Compound; Symmetry; System; Method; Bulk modulus [GPa]; measured
Pb3RhBa; I4mm; -; r²SCAN; 56; -
double perovskite MnNiSm2O6; -; -; r2SCAN+U; 186; -
AlMgON; P4/mmm; -; r²SCAN; 215; -
MoTiCrO6; P21/c; -; r2SCAN+U; 214; -
zinc-blende CdSe; -; -; vdW-DF-cx; 51; CdSe (P63mc): bulk modulus 53 GPa
gugiaite (BeCa2Si2O7); -; -; r²SCAN; 118; -
ZnPtIrTi; I-4m2; -; r²SCAN; 230; -
AlGa7P4As4; R3m; -; SevenNet-l3i5 (machine-learned potential); 65; -
Al2Au2La; I4/mmm; -; r²SCAN; 102; -
Ni6SnTeSe; I4mm; -; r2SCAN+rVV10; 136; -
Mg2LuSbO6; R3; on the lattice of Mg2ScSbO6; r²SCAN; 190; -
La2CaSbN; P4/mmm; -; r2SCAN+rVV10; 75; -
Ga2AuSc; Cmcm; -; r²SCAN; 109; -
HfTiZr6Pd4; I4mm; -; HSE06; 133; -
In2Cs2O3; Pnc2; -; r2SCAN+rVV10; 50; -
Y3VPd12; P4/mmm; -; r²SCAN; 145; -